Computed values

PET-OMAD-S (machine-learned potential) predicts that Tl5InBi6 (space group I4/mmm) has a unit cell volume (24 atoms) of 702.4 Å³.

LDA predicts that YGe2 (space group I4_1/amd) has a unit cell volume of 244.7 Å³ and a number of atoms in the cell of 12.

r2SCAN+rVV10 predicts that Co2Si (dicobalt silicide) (space group Fm-3m) has a conventional cell volume (12 atoms) of 141.7 Å³ and a volume per atom of 11.80 Å³.

AM05 predicts that Mg4TeS3 (space group P-43m) has a volume of the unit cell of 201.9 Å³ and a number of formula units Z of 1.